Simulation summary

Task: estimate the DFT-LDA result for orthorhombic MoReS8W2 in Imm2.
Answer: electronic density of states near the Fermi level (within about 0.4 eV) 0.249 states/eV per atom

Task: estimate the DFT (PBEsol) result for orthorhombic C2N5Nb6Zr in Imm2.
Answer: electronic density of states near the Fermi level (within about 0.4 eV) 0.422 states/eV per atom

Task: estimate the HSE06 hybrid DFT result for monoclinic Ag6Al5 in Cm.
Answer: electronic density of states near the Fermi level (within about 0.4 eV) 0.272 states/eV per atom

Task: estimate the DFT (PBEsol) result for a neutral Ta vacancy in Ta2W9Mo in I4/mmm (24-atom cell).
Answer: electronic density of states near the Fermi level (within about 0.4 eV) 0.559 states/eV per atom